TM run on As2SSe2 (space group R-3m, #166), +2.4% uniaxial strain along [11-20], other dimensions held finished: mh* (harmonic average over directions) = 0.408 m_0
r2SCAN run on Ba3Ru(CN)3 (space group P6_3/m, #176) finished: Vzz at the Ba nucleus = 15.6 ×10²¹ V/m², (Vxx − Vyy)/Vzz at the Ba site = 0.26, magnitude of the Ba quadrupole coupling constant = 89.0 MHz, Ba NQR frequency ν_NQR (highest line) = 45.0 MHz, Vzz at the Ru nucleus = 27.1 ×10²¹ V/m², (Vxx − Vyy)/Vzz at the Ru site = 0.00
r2SCAN run on Sr5Ga5Sn intermetallic (space group P-6m2, #187) finished: DOS within ~0.4 eV of EF = 0.332 states/eV per atom
r2SCAN with HSE06 band edges run on double perovskite La2MgGeO6, germanium vacancy, in the growth that favours it most (remark: further charges may be stable) finished: formation energy (charge -4, Fermi level at VBM) = 13.09 eV
r2SCAN run on Ca3Tl intermetallic (space group Fm-3m, #225) finished: rigidity modulus = 12.9 GPa, Young's modulus = 32.7 GPa, Poisson's ratio = 0.27, density = 4.13 g/cm³, K = 24.0 GPa, universal anisotropy index (5G_V/GR + KV/KR − 6) = 2.5
r2SCAN run on KBeP (space group C2/m) finished: energy above the ground-state hull = 0.0 meV/atom, cohesive energy per atom = 3.27 eV/atom, density = 1.93 g/cm³
BEEF-vdW run on In3AlP3Sb (space group R3m, #160) finished: lowest zone-center optical phonon frequency (negative if imaginary) = 32.88 cm⁻¹
r2SCAN+rVV10 run on Co2Sb2Se5 (space group P2_1/m, #11) finished: average volume per atom = 24.6 Å³/atom